[r2SCAN+U] triclinic K6Mn6Ni5O23 (#1): unit-cell volume = 511.6 Å³, number of atoms in the cell = 40
[r2SCAN] GaCrIrO6 (P42nm): cell volume = 180.9 Å³, number of atoms in the cell = 18
[r2SCAN] 3R-AgAlO2: cell volume V (hexagonal axes) = 132.4 Å³, number of formula units Z = 3
[PBEsol] rhombohedral Ag2Co3Ta2 (#160): volume of the unit cell (hexagonal axes, Z = 3) = 304.3 Å³
[PBEsol] rocksalt ClLi: unit-cell volume (Z = 4) = 129.8 Å³, volume per atom = 16.22 Å³
[PET-OMat-S (machine-learned potential)] monoclinic AgAsCdS3 (#9): cell volume V (Z = 4) = 567.2 Å³
[HSE06] triclinic CsGaSi7Te12 (#1): cell volume = 954.2 Å³, number of formula units Z = 1
[r2SCAN+rVV10] cotunnite-type CaCl2 (Pnma): volume of the unit cell = 271.1 Å³, number of formula units Z = 4